FeRb3S3 (space group Cmce)
functional: r2SCAN+rVV10
magnetic moment: 0.0 μB per atom

SrVO6P (space group P2_1/c)
functional: r2SCAN
hole effective mass m_h* at 39° from [001]: 2.9 m_e
hole effective mass at 39° from the normal to the bc plane: 6.5 m_e
b-axis hole effective mass: 8.9 m_e

GaCo4Mn3 (space group I4/mmm)
functional: r2SCAN
mean Mn on-site force constant: 199 N/m
mean Co on-site force constant: 179 N/m
mean Ga on-site force constant: 162 N/m

Sc6Zn2Ga (space group Immm)
functional: r2SCAN
Fermi-level DOS projected onto Sc 3d orbitals (per eV per Sc atom): 1.02
Fermi-level DOS projected onto Zn 3d orbitals (per eV per Zn atom): 0.019
Fermi-level DOS projected onto Ga 4s orbitals (per eV per Ga atom): 0.024
Fermi-level DOS projected onto Ga 4p orbitals (per eV per Ga atom): 0.17

Sn2O3 (space group R-3), -1.2% biaxial strain in the (0001) plane
functional: r2SCAN+rVV10
lattice parameter a: 5.250 angstrom
unit cell dimension c: 20.86 angstrom
volumetric mass density: 5.712 g cm⁻³
mean nearest-neighbour distance: 2.071 angstrom
shortest Sn–neighbor distance in the first coordination shell: 2.055 angstrom
largest Sn–ligand distance in the first coordination shell: 2.133 angstrom

Ga3Mo2Hf4C3 (space group C2/c)
functional: r2SCAN
NN Mo–C separation: 2.11 angstrom
NN Hf–C separation: 2.24 angstrom
minimum Ga–Ga interatomic distance: 2.73 angstrom

C10H12As2O4 (space group P-1)
functional: LDA
electron band mass: 1.77 m_e

Cu8Al3 (space group C2/m), (100) surface, 8.0 Å film
functional: HSE06
calculated E_g: 0.0 eV

MnNbTi (space group I4mm)
functional: r2SCAN
formation energy from the elements: 0.0 eV atom⁻¹

ZnCeFrSe3 (space group Cmcm)
functional: r2SCAN+rVV10 shifted to the HSE06 gap
long-wavelength limit of the optical refractive index n_∞: 2.11
electronic dielectric constant: 4.46
optical constant n at 589 nm: 2.18
optical anisotropy Δn in the long-wavelength limit: 0.091
refractive-index anisotropy at 589 nm: 0.105
ν_d: 24

Sn2MgF6 (space group P2_1/c), hole carriers
functional: r2SCAN+SOC
S (600 K, doping 1e+18 cm⁻³): 799 uV/K
S (600 K, doping 1e+19 cm⁻³): 601 uV/K
S (600 K, doping 1e+20 cm⁻³): 403 uV/K
S (600 K, doping 1e+21 cm⁻³): 205 uV/K

MgCoF4 (space group I-42m)
functional: r2SCAN+U
electron effective mass for density of states calculations: 36 m_e
effective density of states in the conduction band at 300 K: 5.3e+21 cm^-3
energy offset of the next same-spin conduction band: 0.44 eV
effective mass of holes: 25 m_e
m_h* (DOS): 20 m_e
N_v at 300 K: 2.2e+21 cm^-3

RhMo3B3 (space group Cmcm)
functional: r2SCAN
compression modulus: 314 GPa

CaEuCN2Br2 (space group Cm)
functional: r2SCAN shifted to the HSE06 gap
long-wavelength limit of the optical refractive index n_∞: 1.86
electronic dielectric constant: 3.44
optical constant n at 589 nm: 1.90
optical anisotropy Δn in the long-wavelength limit: 0.221
refractive-index anisotropy at 589 nm: 0.239
ν_d: 21

Mg6Sb5 (space group R-3c)
functional: r2SCAN+rVV10
formation energy from the elements: -0.3 eV atom⁻¹

Al3AgCu2O6 (space group C2/m)
functional: PBEsol+DMFT
largest lasting magnetic moment of any d shell in the paramagnetic regime: 0.000 Bohr magnetons
max. d-shell μ_inst: 0.330 Bohr magnetons